PBEsol predicts that Hf2NiS4 (space group Cm) has a unit-cell volume (Z = 2) of 255.9 Å³.

rMS-RPBEl predicts that cubic TaAlW2 (space group Fm-3m, cubic) has a unit-cell volume (Z = 4) of 256.1 Å³.

HSE06 gives rhombohedral LaAuPd2 (space group R3m, rhombohedral) a unit-cell volume (hexagonal axes, 12 atoms) of 259.3 Å³ and a volume per atom of 21.60 Å³.

SCAN predicts that B2 AlCo has a unit-cell volume of 22.39 Å³, a number of atoms in the cell of 2 and a volume per atom of 11.20 Å³.